Calculated properties

formula; symmetry; theory; remark; result
gamma-Ge₃N₄; Fd-3m; r2SCAN+D3(BJ)-ATM; -; "cell volume 551.0 Å³; number of formula units Z 8; volume per atom 9.840 Å³"
triclinic ordered Zn₀.₅Cd₀.₅AlCl₄; P1; rVV10; -; "cell volume 313.4 Å³; number of atoms in the cell 12"
TaCoAl4; R-3m; PBE; -; "cell volume (hexagonal axes) 302.8 Å³; number of formula units Z 3"
monoclinic Zn₆Fe₁₀S₂₁; Cm; r2SCAN; -; cell volume (74 atoms) 1461 Å³
orthorhombic Ba₃GeO₄; Pmn2₁; r2SCAN; -; cell volume (16 atoms) 326.6 Å³
monoclinic Ru₂Ta₂C₃; C2/m; r2SCAN+rVV10; -; cell volume (14 atoms) 163.9 Å³
Co2S3; R-3c; r2SCAN; -; "cell volume (hexagonal axes) 418.5 Å³; number of atoms in the cell 30"
tetragonal Au₆Si; P4/mmm; PET-OMat-S (machine-learned potential); -; cell volume (7 atoms) 126.4 Å³
tetragonal SrNi₂As₂; I4/mmm; PET-OMat-S (machine-learned potential); -; "cell volume 179.4 Å³; number of atoms in the cell 10"
monoclinic RuRhAl₂; Pm; r2SCAN; -; "cell volume (Z = 3) 158.2 Å³; volume per atom 13.19 Å³"
Bi3InTa4O16; P2; r2SCAN; -; "cell volume 323.3 Å³; number of atoms in the cell 24"
hexagonal BaCaAs₂; P-6m2; HSE06; -; "cell volume 126.0 Å³; number of formula units Z 1"
tetragonal ZrCo₂B₂; I4/mmm; PBE; -; "cell volume 103.4 Å³; number of formula units Z 2"
Ba2SrPbF4Cl2I2; Pm; PBE+D3(BJ); -; "cell volume (Z = 1) 304.1 Å³; volume per atom 25.35 Å³"
CaSn2O3; Pnma; r2SCAN+rVV10; -; "cell volume 430.3 Å³; number of formula units Z 4"
Li4Be2P2S; I4/mmm; r2SCAN; -; "cell volume 251.1 Å³; number of formula units Z 2"
monoclinic Ta₈AsS; C2/m; r2SCAN; -; "cell volume 703.6 Å³; number of formula units Z 4"
monoclinic ordered In₀.₂₅Ga₀.₂₅Al₀.₅Sb₀.₂₅As₀.₇₅; Cm; PBEsol; -; "cell volume 328.5 Å³; number of atoms in the cell 16"
orthorhombic Co₄Ni₃; Immm; PBEsol; -; cell volume (14 atoms) 145.5 Å³
tetragonal Sc₂CuIn; P4/mmm; PET-MAD-S 1.6 (machine-learned potential); -; cell volume (Z = 1) 78.10 Å³
monoclinic Zr₅NbC₆; C2/m; r2SCAN; -; "cell volume (24 atoms) 305.3 Å³; volume per atom 12.72 Å³"
tetragonal ZrTi₂TaN; P4/mmm; PBEsol; -; "cell volume 76.11 Å³; number of atoms in the cell 5; volume per atom 15.22 Å³"
LiF; -; PBE; -; "cell volume 68.43 Å³; number of formula units Z 4; volume per atom 8.554 Å³"
trigonal AlBP₂; P3m1; MACE-MPA-0 (machine-learned potential); -; "cell volume 63.78 Å³; number of atoms in the cell 4"
monoclinic CrPt₅; Pm; HSE06; doubtful: this method may have relaxed the cell to another structure than the given one; cell volume (6 atoms) 91.26 Å³
trigonal Li₃Cu₂Zn₄; P-3m1; r2SCAN+rVV10; -; "cell volume 115.5 Å³; number of formula units Z 1"
tetragonal MgYSc₄; P4/mmm; r2SCAN; -; cell volume (6 atoms) 155.0 Å³
rhombohedral K₂NaYCl₆; R-3; r2SCAN; -; cell volume (hexagonal axes, 30 atoms) 862.7 Å³
trigonal InGaSeTe; P3m1; PET-OMat-S+D3(BJ) (machine-learned potential); -; "cell volume 237.6 Å³; number of formula units Z 2; volume per atom 29.70 Å³"
CuCdVO4; Cmcm; r2SCAN+U+rVV10; -; cell volume (28 atoms) 346.6 Å³
Cs8PdI6; Pm-3m; r2SCAN+rVV10; -; "cell volume 733.6 Å³; number of formula units Z 1"
tetragonal Pd₆AlBi; P4/mmm; PBEsol; -; "cell volume 124.1 Å³; number of atoms in the cell 8; volume per atom 15.51 Å³"